Calculations on cubic BiRhSe in P2₁3, #198 with r2SCAN yield a volume of the conventional unit cell of 254.9 Å³ and a number of atoms in the cell of 12. Calculations on m-HfO₂ with r²SCAN+rVV10 yield a volume of the conventional unit cell of 137.0 Å³, a number of formula units Z of 4 and a volume per atom of 11.42 Å³. With PET-OMat-S (machine-learned potential), we obtain for monoclinic Ni₃PdGe₂Si₂ in Pm, #6 a volume of the conventional unit cell (Z = 1) of 109.2 Å³ and a volume per atom of 13.65 Å³. Calculations on WSeS in Cm with GFN1-xTB (tight binding) (remark: doubtful: it relaxed to a cell whose proportions differ from the given one's by over 8%) yield a volume of the conventional unit cell (18 atoms) of 320.3 Å³ and a volume per atom of 17.80 Å³. With r2SCAN, we obtain for MAX-phase Ti₂AlN a volume of the conventional unit cell of 104.5 Å³ and a number of formula units Z of 2. Calculations on cubic Sr₂P₇Br in P2₁3, #198 with r2SCAN yield a volume of the conventional unit cell of 968.0 Å³ and a number of formula units Z of 4. With r2SCAN, we obtain for monoclinic Ca₂Ni₂Ge in C2/c, #15 a volume of the conventional unit cell (20 atoms) of 377.4 Å³. Calculations on SrFe4O7 in P63/m with r²SCAN+U yield a volume of the conventional unit cell of 309.8 Å³ and a number of atoms in the cell of 24. Calculations on BaPtGaSn2 in I4mm with PBEsol yield a volume of the conventional unit cell (Z = 2) of 245.6 Å³. With LDA, we obtain for tetragonal Rb₂HfBr₆ in I4/m, #87 a volume of the conventional unit cell (18 atoms) of 546.9 Å³. Calculations on KCa2Nb3O10 in P21 with r2SCAN yield a volume of the conventional unit cell (Z = 2) of 440.0 Å³. Calculations on orthorhombic Hf₂ZrAl₃ in Cmmm, #65 with HISS yield a volume of the conventional unit cell of 226.0 Å³, a number of atoms in the cell of 12 and a volume per atom of 18.84 Å³. With r²SCAN+D4, we obtain for rhombohedral C₄H₆N₄O₄ in R3̄, #148 a volume of the conventional unit cell (hexagonal axes) of 2913 Å³ and a number of atoms in the cell of 324. Calculations on orthorhombic SrH₂Cl₄ in Fdd2, #43 with r2SCAN yield a volume of the conventional unit cell (Z = 8) of 1244 Å³. With GFN1-xTB (tight binding), we obtain for AlB5As6 in Pm a volume of the conventional unit cell of 172.6 Å³ and a number of formula units Z of 1. Calculations on tetragonal RbKO in P4/nmm, #129 with PBEsol yield a volume of the conventional unit cell of 141.0 Å³ and a number of atoms in the cell of 6. Calculations on wurtzite MgO in P63mc with SCAN yield a volume of the conventional unit cell (4 atoms) of 46.94 Å³. With HSE06, we obtain for rhombohedral Sr₂AuP in R3m, #160 a volume of the conventional unit cell (hexagonal axes, Z = 3) of 389.7 Å³. With r²SCAN+D3(BJ), we obtain for orthorhombic GeAsSe in Pnna, #52 a volume of the conventional unit cell of 615.2 Å³, a number of formula units Z of 8 and a volume per atom of 25.63 Å³. Calculations on cubic ZrSBr in F4̄3m, #216 with r2SCAN yield a volume of the conventional unit cell of 1240 Å³ and a number of atoms in the cell of 48. Calculations on monoclinic NbV₃O₈ in C2/m, #12 with PBEsol yield a volume of the conventional unit cell (24 atoms) of 245.0 Å³. Calculations on Ga2B2As3Sb in R3m with HSEsol yield a volume of the conventional unit cell (hexagonal axes) of 451.2 Å³, a number of formula units Z of 3 and a volume per atom of 18.80 Å³. Calculations on cubic Mo₇W in Im3̄m, #229 with EAM (force field) yield a volume of the conventional unit cell of 251.0 Å³ and a number of formula units Z of 2. With PBE0, we obtain for LaInSe2 in P21 a volume of the conventional unit cell of 224.0 Å³ and a number of formula units Z of 2.